DFT results

With hybrid DFT (HSE06), we obtain for Ru substituting for Ir in RbIrTe2 in R-3m (1 in 7) a computed energy gap between occupied and unoccupied states of 0.851 eV, a total magnetization of the cell of 0.993 Bohr magnetons and a largest local spin magnetic moment μ_spin of 0.873 Bohr magnetons.
With vdW-DF-cx, we obtain for W_Nb (next to 2 As and 4 P) in Nb3TaAs2P2 in P1, no. 1 (1/9 substitution) a computed energy gap between occupied and unoccupied states of 0.000 eV.
With DFT-PBEsol, we obtain for Au_P (site 4 of 4) in β-ZnP2 in P21/c, no. 14 (1/16 substitution) a computed energy gap between occupied and unoccupied states of 0.000 eV.
Calculations on Pb_In (site 2 of 3) in ordered In0.5Ga0.5N in Pm, no. 6 (1/6 substitution) with DFT-PBEsol yield a computed energy gap between occupied and unoccupied states of 0.000 eV.